DFT results

Crystal; Space group; Method; Result
Ba2SrNSb; P4/mmm; LDA; volume of the conventional unit cell (5 atoms) 148.8 Å³
AlGa₃As₄; P6₃mc; r2SCAN+rVV10; volume of the conventional unit cell (16 atoms) 361.1 Å³
InPtTi₆; Pm3̄; GGA-PBEsol; "volume of the conventional unit cell 130.5 Å³; number of atoms in the cell 8"
Pb2LaIrO6; R-3; MACE-MPA-0 (machine-learned potential); "volume of the conventional unit cell (hexagonal axes) 465.2 Å³; number of formula units Z 3"